vdW-DF-cx run on Ni3Pd2CuSn2 (space group Pm) (remark: doubtful: it includes the strain energy of another functional's geometry) finished: formation energy = -0.3 eV atom⁻¹
DFT-r2SCAN run on InAlP₂(001) contacted by Dy finished: γ_int = -2.91 J/m2
DFT (LDA) run on ScCo₂In (space group Fm3̄m) finished: density of states within about 0.2 eV of the Fermi energy = 0.477 states/eV per atom, mean carrier speed at the Fermi energy = 2.792 10⁵ m/s
DFT-r2SCAN run on ScZr₂N₂ (space group Immm) finished: real dielectric function ε_1(633 nm) = 1.8, ε_2 at 633 nm = 10
r2SCAN with HSE06 band edges run on Sr₂ScGaS₅ (space group Cmc2₁), La-on-Sr substitution, lattice site 4a (0 0.13 0.36), growth environment most favourable for its incorporation (remark: further charges may be stable) finished: formation energy E_f of the defect with charge +1 for a Fermi level at the top of the valence band = -2.00 eV, formation energy E_f of the defect with charge 0 for a Fermi level at the top of the valence band = 0.80 eV
r2SCAN+rVV10 run on Immm LiC(011) on Fm-3m MnSe(100) finished: work of separation (WoS) = 0.59 J/m2, smallest cross-interface atomic separation = 2.28 angstrom, interface dipole = -2.03 eV
r2SCAN+rVV10 run on Ca4Te3Se (space group Cmmm) finished: splitting of the top two valence bands = 0.00 eV
DFT-r2SCAN run on Hf₂Mn₃Ge₄ (space group Fmmm) finished: magnetic moment on the hafnium atom = -0.24 μ_B, magnetic moment on the germanium atom = -0.04 μ_B
TPSS run on Ti₃Cu (space group I4/mmm) finished: density of states within about 0.2 eV of the Fermi energy = 1.462 states/eV per atom, mean carrier speed at the Fermi energy = 1.846 10⁵ m/s
DFT-HSE06 run on TlSbTeO6 (space group P312) finished: lowest zone-center optical phonon frequency (negative if imaginary) = 41.51 cm^-1
r2SCAN+U run on MnSn₂NbO₈ (space group Cmmm) finished: volumetric elastic modulus = 211 GPa
DFT-r2SCAN run on EuMgSi (space group Pnma) finished: plasma frequency = 1.19 eV, rms Fermi velocity ⟨v_F²⟩^(1/2) = 1.78 ×10⁵ m/s, ρ_0λ product = 67.1 ×10⁻¹⁶ Ω m², minimum plasma frequency = 1.05 eV, largest principal plasma frequency = 1.41 eV, product of bulk resistivity and mean free path (ρ_0λ) along the optimal axis = 47.7 ×10⁻¹⁶ Ω m²
DFT-r2SCAN run on Be₃In₂O₄ (space group Pca2₁) finished: magnetization M = 0.0 μB/atom
DFT-PBEsol run on Cr₂PtB₂ (space group Immm) (remark: not the ground state; doubtful) finished: density of states within about 0.2 eV of the Fermi energy = 0.740 states/eV per atom
r2SCAN+rVV10 run on hexagonal V₂AlC(0001) covered by cubic TiN(100) finished: work of separation (WoS) = 3.08 J/m2, smallest cross-interface atomic separation = 2.08 angstrom, contact potential difference Φ(TiN) − Φ(V₂AlC) = -2.07 eV
DFT-r2SCAN run on SrRh2GaGe (space group P4/nmm) finished: Sr-site V_zz = 0.94 ×10²¹ V/m², strontium electric field gradient (EFG) asymmetry parameter = 0.00, abs(C_Q) for Sr = 6.96 MHz, max. NQR freq. (Sr) = 1.16 MHz, Ga-site V_zz = -0.98 ×10²¹ V/m², gallium electric field gradient (EFG) asymmetry parameter = 0.00